{"formula": "Ba4 Co1 Nb3 O12", "sg": "R-3m, No. 166", "xc": "DFT (r2SCAN)", "cell volume V (hexagonal axes) [Å³]": 1650, "number of formula units Z": 6}
{"formula": "As1 Te1 Y1", "sg": "Pnma, No. 62", "xc": "r2SCAN+D4", "cell volume V [Å³]": 301.9, "number of formula units Z": 4}